Simulation summary

At the r2SCAN level, P2O5 (P321) shows a total magnetic moment of 0.00 μB/formula unit. At the PBE+U level, CdFe2Sb2P6O24 (R-3) (remark: another spin order may be lower) shows a total magnetic moment of 10.00 μB/formula unit. At the PBEsol level, MgAuCd (F-43m) shows a total magnetic moment of 0.00 μB/formula unit. At the r2SCAN+rVV10 level, CaGa2Te2S2 (R-3m) shows a total magnetic moment of 0.00 μB/formula unit. At the r2SCAN level, Ba5Sr2La6Mg16Au18Te13 (P4/mmm) shows a total magnetic moment of 0.00 μB/formula unit. According to HSE06, MgCoGa (I4mm) (remark: other calculations of this phase find no net moment) has a total magnetic moment of 1.52 μB/formula unit. According to PBE, Fe6GeAs2 (P-62m) has a total magnetic moment of 11.37 μB/formula unit. At the r2SCAN level, Y4AgSe3 (R-3m) shows a total magnetic moment of 0.00 μB/formula unit.